First-principles data

At the r2SCAN level, NbHfCAs (P3̄m1, #164) shows a C_abs/V of a small sphere in water (400–700 nm) of 14 μm²/μm³ and a C_abs/V of a small sphere in water (700–1350 nm) of 5.0 μm²/μm³.
According to r²SCAN+rVV10, W₂N₃ (ditungsten trinitride) (P6₃/mmc, #194) has a C_abs/V of a small sphere in water (400–700 nm) of 5.6 μm²/μm³ and a C_abs/V of a small sphere in water (700–1350 nm) of 6.8 μm²/μm³.